Calculations on NbP₂S₆ in P1, no. 1 with r2SCAN+rVV10 yield a shear modulus of 16.1 GPa, a Young's modulus of 39.4 GPa, a Poisson ratio of 0.22, a density of 2.88 g/cm³, a hydrostatic bulk modulus of 20.3 GPa and a universal anisotropy index of 2.4.
With r²SCAN, we obtain for Mo₄Hf₉As in P6₃/mmc, no. 194 a shear modulus of 63.4 GPa, a Young's modulus of 166 GPa, a Poisson ratio of 0.31, a density of 12.2 g/cm³, a hydrostatic bulk modulus of 143 GPa and a universal anisotropy index of 0.12.
With r²SCAN, we obtain for Cu₂CaSi in P2₁/c, no. 14 a shear modulus of 42 GPa and a Young's modulus of 108 GPa.
Calculations on MoTiSr₃O₇ in Imm2, no. 44 with r2SCAN+U yield a shear modulus of 84.8 GPa, a Young's modulus of 215 GPa, a Poisson ratio of 0.26, a density of 5.38 g/cm³, a hydrostatic bulk modulus of 151 GPa and a universal anisotropy index of 0.16.
Calculations on MoInCaF₆ in P3̄1c, no. 163 with r2SCAN+U yield a shear modulus of 9.3 GPa, a Young's modulus of 25.2 GPa, a Poisson ratio of 0.36, a density of 3.64 g/cm³, a hydrostatic bulk modulus of 21.8 GPa and a universal anisotropy index of 1.8.
With PBEsol, we obtain for BiSnTi₆ in Pm3̄, no. 200 a shear modulus of 24 GPa and a Young's modulus of 67 GPa.
Calculations on AlSc₃C₂OF₂ in P6₃mc, no. 186 with r²SCAN yield a shear modulus of 79 GPa and a Young's modulus of 193 GPa.
Calculations on Pt2Ga2Al in P3m1 with r²SCAN yield a shear modulus of 64 GPa and a Young's modulus of 170 GPa.
Calculations on RhLaSr₂ in P4/nmm, no. 129 with r²SCAN yield a shear modulus of 11.1 GPa, a Young's modulus of 28.5 GPa, a Poisson ratio of 0.29, a density of 4.35 g/cm³, a hydrostatic bulk modulus of 22.2 GPa and a universal anisotropy index of 0.23.
With r²SCAN, we obtain for Ti2NbMo in Immm a shear modulus of 57 GPa and a Young's modulus of 153 GPa.
With r²SCAN, we obtain for Ni₇Sc in Fm3̄m, no. 225 a shear modulus of 79.3 GPa, a Young's modulus of 207 GPa, a Poisson ratio of 0.31, a density of 8.29 g/cm³, a hydrostatic bulk modulus of 180 GPa and a universal anisotropy index of 0.99.
Calculations on Mg₂SrSi₂ in I4/mmm, no. 139 with r²SCAN yield a shear modulus of 43.5 GPa, a Young's modulus of 104 GPa, a Poisson ratio of 0.19, a density of 2.83 g/cm³, a hydrostatic bulk modulus of 56.0 GPa and a universal anisotropy index of 0.10.
With r2SCAN+rVV10, we obtain for SnMgBaTe₃ in P2₁/m, no. 11 a shear modulus of 14.6 GPa, a Young's modulus of 35.6 GPa, a Poisson ratio of 0.22, a density of 4.99 g/cm³, a hydrostatic bulk modulus of 17.4 GPa and a universal anisotropy index of 2.5.
With r²SCAN, we obtain for NiCo₃ in R3̄m, no. 166 a shear modulus of 103 GPa, a Young's modulus of 267 GPa, a Poisson ratio of 0.30, a density of 9.15 g/cm³, a hydrostatic bulk modulus of 219 GPa and a universal anisotropy index of 1.4.
With r2SCAN+rVV10, we obtain for AuSr₁₆Tl₁₅Br₃₂Cl₁₆ in P2, no. 3 a shear modulus of 9 GPa and a Young's modulus of 24 GPa.
Calculations on Al₈Ag₃Ba₃ in Immm, no. 71 with r²SCAN yield a shear modulus of 31.6 GPa, a Young's modulus of 78.0 GPa, a Poisson ratio of 0.23, a density of 4.58 g/cm³, a hydrostatic bulk modulus of 46.3 GPa and a universal anisotropy index of 0.60.
With r²SCAN, we obtain for ZnRh₂Hf in P4/mmm, no. 123 a shear modulus of 84.0 GPa, a Young's modulus of 221 GPa, a Poisson ratio of 0.31, a density of 12.4 g/cm³, a hydrostatic bulk modulus of 199 GPa and a universal anisotropy index of 0.45.
Calculations on ZnBaGeSe₄ in Ama2, no. 40 with r2SCAN+rVV10 yield a shear modulus of 17.3 GPa, a Young's modulus of 43.9 GPa, a Poisson ratio of 0.27, a density of 4.92 g/cm³, a hydrostatic bulk modulus of 31.2 GPa and a universal anisotropy index of 0.33. Experiment gives ZnBaGeSe4 (Ama2) a density of 4.897 g/cm³ (orthorhombic, from X-ray cell).
Calculations on NbY₃O₇ in P1̄, no. 2 with r²SCAN yield a shear modulus of 85.3 GPa, a Young's modulus of 218 GPa, a Poisson ratio of 0.28, a density of 5.37 g/cm³, a hydrostatic bulk modulus of 160 GPa and a universal anisotropy index of 0.22. In the lab, NbY3O7 (Fm-3m) shows a Young's modulus of 236 GPa.
Calculations on AuYCaTe₃ in P2₁/m, no. 11 with r2SCAN+rVV10 yield a shear modulus of 20.2 GPa, a Young's modulus of 52.4 GPa, a Poisson ratio of 0.29, a density of 6.70 g/cm³, a hydrostatic bulk modulus of 42.1 GPa and a universal anisotropy index of 0.55.
With r2SCAN+rVV10, we obtain for CuRb₂P in Cmcm, no. 63 a shear modulus of 9 GPa and a Young's modulus of 25 GPa.
Calculations on SnZnTi in Amm2, no. 38 with r²SCAN yield a shear modulus of 52.7 GPa, a Young's modulus of 135 GPa, a Poisson ratio of 0.28, a density of 7.26 g/cm³, a hydrostatic bulk modulus of 101 GPa and a universal anisotropy index of 0.15.
Calculations on CsMgNbO4 in F-43m with r²SCAN yield a shear modulus of 16 GPa and a Young's modulus of 45 GPa.
Calculations on BeZrB in P6₃/mmc, no. 194 with r²SCAN yield a shear modulus of 158 GPa and a Young's modulus of 365 GPa.
With r²SCAN, we obtain for Pd3Cd in P63/mmc a shear modulus of 29 GPa and a Young's modulus of 83 GPa.
Calculations on ScHBr₂ in P6₃/mmc, no. 194 with r²SCAN yield a shear modulus of 14 GPa and a Young's modulus of 35 GPa.
Calculations on Ni₆Ca₂P₅ in I4/mmm, no. 139 with r²SCAN yield a shear modulus of 78 GPa and a Young's modulus of 197 GPa.
With r²SCAN, we obtain for Ir₂W in Cmcm, no. 63 a shear modulus of 206 GPa and a Young's modulus of 522 GPa.
With r2SCAN+U, we obtain for Mo₂Ba₃O₈ in C2, no. 5 a shear modulus of 25 GPa and a Young's modulus of 65 GPa.
With r²SCAN, we obtain for Na4Al3Ge3O12I in P-43n a shear modulus of 25.0 GPa, a Young's modulus of 65.5 GPa, a Poisson ratio of 0.31, a density of 3.05 g/cm³, a hydrostatic bulk modulus of 57.8 GPa and a universal anisotropy index of 0.38.
With r2SCAN+U, we obtain for W₄ScO₁₂ in C2/m, no. 12 a shear modulus of 97.7 GPa, a Young's modulus of 242 GPa, a Poisson ratio of 0.24, a density of 7.64 g/cm³, a hydrostatic bulk modulus of 156 GPa and a universal anisotropy index of 2.1.
Calculations on La₄GeN₃ in P2₁/m, no. 11 with r²SCAN yield a shear modulus of 45 GPa and a Young's modulus of 116 GPa.